Calculated properties

cubic diamond (C) by PBEsol => electron effective mass 0.40 m₀ [measured: electron mass 0.386 m_e (diamond, single crystal, conductivity, time-resolved cyclotron resonance)]
LiBaAs (space group No. 187), at 1.5 GPa by PBEsol => lowest q = 0 optical phonon frequency ν_opt (minus sign if imaginary) 86.56 cm-1, direction-averaged lattice contribution to the thermal conductivity at 300 K 4.355 W m⁻¹ K⁻¹, lattice thermal conductivity perpendicular to the c axis at 300 K 4.272 W m⁻¹ K⁻¹, lattice thermal conductivity κL along c at 300 K 4.522 W m⁻¹ K⁻¹, direction-averaged lattice contribution to the thermal conductivity at 300 K with every element isotopically pure 4.392 W m⁻¹ K⁻¹
NaV2HSe2 (space group No. 12) by r2SCAN+rVV10 => ρ 4.46 g/cc, decomposition energy (negative if stable) 22 meV per atom, energy of cohesion 4.02 eV per atom
Ag2HgI4 (space group No. 31) by r2SCAN => E_form -0.31 eV per atom
10^18.5 cm⁻³ Mg-doped GaSb from growth at 700 °C and anion share 1 by VASP (PBEsol) (remark: in holes, at the solubility limit) => base-10 logarithm of the doping limit per cm³ 20.12
β-AgAlO2(010) slab, 10.3 Å thin film by LAK => surface ionization potential (IP) 6.08 eV
GdAuSn (space group No. 186) by r2SCAN => B0 84 GPa
RuP2 (space group Pnnm), temperature: 300, grain: 50 by Boltzmann equation in PET-MAD, on a structure that the potential relaxed and DFT didn't => directionally averaged lattice contribution to the thermal conductivity at 300 K (MLFF + BTE) 22.67 W m⁻¹ K⁻¹, largest principal value of the lattice thermal conductivity tensor at 300 K (machine learning interatomic potential, phonon BTE) 24.26 W m⁻¹ K⁻¹, lattice contribution to the thermal conductivity at 300 K, minimized over direction (Boltzmann equation, ML interatomic potential) 20.9 W m⁻¹ K⁻¹, anisotropy factor κ_lat(max)/κ_lat(min) at T = 300 K from the BTE with MLIP force constants 1.16, directionally averaged lattice thermal conductivity κL of the isotopically pure crystal at 300 K from the phonon BTE with an ML potential 24.01 W m⁻¹ K⁻¹, mean ratio of phonon linewidth to phonon frequency at 300 K from the Boltzmann equation with MLIP force constants 0.6 %
Rh2CoGa (space group Fm-3m) by r2SCAN => ρ 10.60 g/cc, decomposition energy (negative if stable) 17 meV per atom, energy of cohesion 4.98 eV per atom
Hg2Nb3TeS6 (space group No. 189) by r2SCAN => E_form -0.91 eV per atom
Sr2BiTaO6 (space group No. 87) by r2SCAN => atomic volume 14.8 Å^3/atom
TaNbO5 (space group No. 8) by r2SCAN+D4 (remark: without LO-TO splitting) => highest optical phonon frequency at Γ 847 cm-1
ThPb (space group No. 187) by r2SCAN => ρ 10.22 g/cc, energy of cohesion 4.59 eV per atom, DOS at EF 0.288 per eV per atom [measured: ThPb (tetragonal, related to α-ThSi2, I41/amd): density 12.51 g/cm³ (X-ray density, X-ray powder diffraction)]
SmCo2C2 (space group No. 139) by derived from VASP (r2SCAN) and from harmonic phonons (PBEsol) => CV per unit volume at 298 K from PBEsol harmonic phonons 2.83 MJ/(m³·K)
Rh2O3 (space group No. 12) by r2SCAN => electronic part of the relative permittivity (εel) 10.13, lowest zone-centre optical mode frequency 143 cm-1, highest Γ-point phonon frequency including LO–TO splitting 608 cm-1
tetragonal LiBO2 by r2SCAN => E_form -2.55 eV per atom [measured: LiBO2 (P21/c): formation enthalpy -1032.2 kJ/mol (298.15 K)]